MnCrSb2 (space group P-3m1) by DFT-PBE → volume of the unit cell 80.08 Å³, number of formula units Z 1
KNbSe3 (space group R3m) by DFT-PBEsol → volume of the unit cell (hexagonal axes, 15 atoms) 397.7 Å³
CsAcS2 (space group P63/mmc) by SevenNet-l3i5+D3(BJ) (machine-learned potential) → volume of the unit cell (Z = 2) 266.8 Å³
Mo5Ti3 (space group Amm2) by DFT-PBEsol → volume of the unit cell 246.4 Å³, number of formula units Z 2, volume per atom 15.40 Å³
Fe2MgSi4O12 (space group P-1) by r2SCAN+U+rVV10 → volume of the unit cell (19 atoms) 222.5 Å³
Nb6PbSn (space group Pm-3) by DFT-r2SCAN → volume of the unit cell (Z = 1) 151.2 Å³
SrCr3Ga5 (space group P3m1) by DFT-r2SCAN → volume of the unit cell (72 atoms) 1327 Å³
Nb2ScSi (space group P4/mmm) by PET-OMat-S (machine-learned potential) → volume of the unit cell 70.63 Å³, number of atoms in the cell 4
Si6P3H11 (space group P1) by DFT-r2SCAN → volume of the unit cell (20 atoms) 355.6 Å³
AgLa2Si (space group Fm-3m) by MS0 → volume of the unit cell (Z = 4) 422.0 Å³
C14 Co2Mg by DFT-r2SCAN → volume of the unit cell 158.3 Å³, number of formula units Z 4, volume per atom 13.19 Å³
Hf2N2S (space group P-3m1) by CHGNet 0.3.0 (machine-learned potential) → volume of the unit cell (5 atoms) 72.46 Å³
Al4Co3Ru (space group P4/mmm) by DFT-r2SCAN → volume of the unit cell 94.53 Å³, number of atoms in the cell 8, volume per atom 11.82 Å³
Be3ZnSe4 (space group I-42m) by DFT-r2SCAN → volume of the unit cell (16 atoms) 296.2 Å³
beta-cadmium diphosphide (space group P4_32_12) by HSEsol → volume of the unit cell (24 atoms) 545.5 Å³, volume per atom 22.73 Å³
ZnAu2SiTe4 (space group I-4) by DFT-r2SCAN → volume of the unit cell (16 atoms) 464.2 Å³, volume per atom 29.01 Å³
ZrTi2O (space group Cmmm) by DFT-PBE → volume of the unit cell (8 atoms) 119.6 Å³
Ti6AlGa2N3 (space group C2/c) by PET-OMat-S (machine-learned potential) → volume of the unit cell 636.5 Å³, number of formula units Z 4
AgPt5Si (space group P4/mmm) by HISS → volume of the unit cell 108.1 Å³, number of atoms in the cell 7
NiCoAs (space group P-62m) by AM05 → volume of the unit cell (9 atoms) 104.7 Å³, volume per atom 11.63 Å³
AgAl3Cu12 (space group C2/m) by PET-OMAD-S (machine-learned potential) (remark: doubtful) → volume of the unit cell (32 atoms) 389.1 Å³
Pb5Sn3Cu4 (space group P-43m) by DFT-PBEsol → volume of the unit cell (Z = 1) 282.4 Å³, volume per atom 23.53 Å³
IrRu (space group P-6m2) by SevenNet-l3i5 (machine-learned potential) → volume of the unit cell (Z = 1) 28.50 Å³
LiKSe (space group P4/nmm) by DFT (LDA) → volume of the unit cell (6 atoms) 134.7 Å³